DFT results

monoclinic C16H10F4O2S2 (space group C2/c, no. 15) by HSE → calculated least direct gap 3.52 eV, calculated band gap with spin-orbit coupling 3.52 eV